r2SCAN gives CdMg2CaO4 in Cmmm, No. 65 (-3% biaxial strain parallel to (001)) (remark: without LO-TO splitting) a top optical phonon of 621 cm⁻¹.

r2SCAN predicts that PdHg2KF8 in P-1, No. 2 has a mean Bader charge (K) of 0.90 e, a mean Bader charge (Hg) of 1.33 e, a mean Bader charge (Pd) of 1.62 e and a mean Bader charge (F) of -0.65 e.

r2SCAN+rVV10 gives the tetragonal CdZnTe2(001) [zincblende (100)]/cubic AlSb(100) heterointerface, fit 2 (remark: not checked against measurements) a valence offset (film less substrate) of -0.04 eV and a conduction offset (film less substrate) of -0.18 eV.

HSE06 with spin–orbit coupling gives a Ga0.375Al0.625N/AlN heterostructure, pseudomorphic on GaN(0001) (remark: this method failed a lab check: barrier for holes) a hole barrier from the first layer into the second of 0.152 eV.

HSE06 predicts that Rb6PdGe4Cl24 in C2/m has a calculated least direct gap of 3.00 eV and a calculated band gap with spin-orbit coupling of 2.87 eV.

r2SCAN predicts that the Sn2Mn3Ge (10-10) surface in P6/mmm, No. 191 has a surface energy of 1.0 J/m².

As measured, PbCl2 (orthorhombic, Pnma) at ambient pressure has a shear modulus of 10.24 GPa (298 K, Hill average of single-crystal constants, Brillouin scattering elastic constants), a Poisson's ratio of 0.342 (298 K, Hill average of single-crystal constants, Brillouin scattering elastic constants), a longitudinal speed of sound of 2.698 km/s (single crystal, 298 K, isotropic Hill average from single-crystal elastic constants, Brillouin scattering), a transverse speed of sound of 1.323 km/s (single crystal, 298 K, isotropic Hill average from single-crystal elastic constants, Brillouin scattering) and a Debye temperature of 148.7 K (298 K, from elastic constants, from Hill average velocities, Brillouin scattering elastic constants). PET-OMAD-S (machine-learned potential) predicts that cotunnite (lead chloride) (pressure: 2 GPa) has a shear modulus (Hill average) of 12.41 GPa, a Young's modulus (Hill average) of 33.74 GPa, a Poisson's ratio (Hill average) of 0.359, a longitudinal speed of sound in a polycrystal of 2.975 km/s, a transverse speed of sound in a polycrystal of 1.394 km/s and an elastic Debye temperature of 161.7 K.

HSE06 with spin–orbit coupling predicts that positive charge carriers (holes) in Sr6Te3SeS2 in C2/m, No. 12 has a Seebeck coefficient at 600 K (doping 1e+18 per cm³) of 509 μV/K, a Seebeck coefficient at 600 K (doping 1e+19 per cm³) of 315 μV/K, a Seebeck coefficient at 600 K (doping 1e+20 per cm³) of 148 μV/K and a Seebeck coefficient at 600 K (doping 1e+21 per cm³) of 63 μV/K.

r2SCAN+U gives Ba4CeMn3O12 in R-3m a mean phonon frequency (Ba) of 94 cm-1, a mean phonon frequency (Ce) of 183 cm-1, a mean phonon frequency (Mn) of 341 cm-1 and a mean phonon frequency (O) of 389 cm-1.

r2SCAN+U gives Mn5Co3O16 in Cm, No. 8 a mean Bader basin volume (Co) of 6.7 Å³, a mean Bader basin volume (Mn) of 6.7 Å³ and a mean Bader basin volume (O) of 11.3 Å³.

r2SCAN+rVV10 gives Pd2Rh3 in R-3m, No. 166 a net moment of 0.0 μB per atom.

r2SCAN gives Pt3RhBa2Ge4 in P-4m2, No. 115 a states at the Fermi level per eV per atom of its element (Ba 5d) of 0.47, a states at the Fermi level per eV per atom of its element (Rh 4d) of 1.09, a states at the Fermi level per eV per atom of its element (Pt 5d) of 0.34, a states at the Fermi level per eV per atom of its element (Ge 4s) of 0.041 and a states at the Fermi level per eV per atom of its element (Ge 4p) of 0.50.

r2SCAN predicts that Li11Mg2Ga5Al6O24 in P1 has a bulk modulus of 99 GPa.

r2SCAN with HSE06 band edges predicts that an In(Cd) center in ZnCdMg6O8 in P4/mmm, No. 123 (Δμ at the growth limit of lowest defect ΔH_f) (remark: further charges may be stable) has a formation energy with Fermi level at valence band top (charge +1) of -1.75 eV and a formation energy with Fermi level at valence band top (charge 0) of 1.19 eV.

rMS-RPBEl gives a Si(Sb) center in ZnRhSb in F-43m, No. 216 (1 in every 8 substituted) (remark: doubtful: it includes the strain energy of another functional's geometry) a substitution energy of 0.4 eV.

r2SCAN+rVV10 predicts that Mo2TeSe3 in P-6m2, No. 187 has a nearest neighbours (Mo–Se) of 2.54 Å and a nearest neighbours (Mo–Te) of 2.69 Å.

r2SCAN gives ZrPt2Si2 in I4/mmm a net moment of 0.0 μB per atom.

r2SCAN gives NiCo7Si16 in Fm-3m, No. 225 a shear modulus of 81 GPa and a Young's modulus of 214 GPa.

HSE06+D3(BJ) predicts that NSe2O in P-1, No. 2 (pressure: 1 GPa) has a lowest optical phonon at the zone centre (negative if imaginary) of 41.35 cm⁻¹.

r2SCAN+rVV10 predicts that C6H4N3NaO3S in P21/c has a shear modulus of 6.6 GPa, a Young's modulus of 17.0 GPa, a Poisson ratio of 0.29, a density of 1.75 g/cm³, a hydrostatic bulk modulus of 12.1 GPa and a universal anisotropy index of 2.8.

r2SCAN predicts that Ga3Ru2Ca2 in C2/m, No. 12 has a colour CIELAB (L*) of 76, a colour CIELAB (a*) of 2, a colour CIELAB (b*) of 8 and a colour CIELAB (C*) of 9.

r2SCAN with HSE06 band edges predicts that interstitial Sr in SrNb2O6 in P21/c (remark: further charges may be stable) has a zero phonon line (hole capture at charge +1) of 4.05 eV, a relaxation energy (hole capture at charge +1) of 0.96 eV, a mean phonon energy (hole capture at charge +1) of 69 meV, a lower bound on the Huang Rhys factor (hole capture at charge +1) of 13.9, a classical barrier to nonradiative capture (hole capture at charge +1) of 2.49 eV and an emission peak if radiative (hole capture at charge +1) of 3.09 eV.

HSE06 gives WV2SnO8 in Cmmm, No. 65 a calculated least direct gap of 1.21 eV and a calculated band gap with spin-orbit coupling of 1.20 eV.

r2SCAN gives Mo4Ir5Zn in P4/mmm an absorption of a small sphere in water (400 to 700 nm) of 8.3 μm²/μm³ and an absorption of a small sphere in water (700 to 1350 nm) of 3.5 μm²/μm³.

r2SCAN predicts that Hf2Zn2C in R-3m has a permittivity at 633 nm (ε1) of -12 and a permittivity at 633 nm (ε2) of 31.

r2SCAN+SOC predicts that LuZr3 in P4/mmm has a volume of 25 Å³ per atom.

r2SCAN gives AlSc3O in Cmcm, No. 63 an energy of formation of -1.5 eV per atom.

r2SCAN gives CoMn3B4 in Pm, No. 6 a states at the Fermi level of 0.32 per eV per atom.

r2SCAN predicts that Y3AuC in Pnma has a volume of 23 Å³ per atom.

r2SCAN gives BiYO3 in Pnma, No. 62 (T = 600 K) a lattice thermal conductivity within one 100 nm grain (a) of 2.0 W/(m K), a lattice thermal conductivity within one 100 nm grain (b) of 2.1 W/(m K) and a lattice thermal conductivity within one 100 nm grain (c) of 2.0 W/(m K).

HSE06 with spin–orbit coupling gives positive charge carriers (holes) in GaPtNb in F-43m, No. 216 a Seebeck coefficient at 900 K (doping 1e+18 per cm³) of 564 μV/K, a Seebeck coefficient at 900 K (doping 1e+19 per cm³) of 481 μV/K, a Seebeck coefficient at 900 K (doping 1e+20 per cm³) of 295 μV/K and a Seebeck coefficient at 900 K (doping 1e+21 per cm³) of 136 μV/K.

evGW0@r2SCAN predicts that aluminum antimonate (AlSbO4) in Cmcm, No. 63 (with the lattice vectors of AlAsO4) has a calculated band gap of 4.1 eV.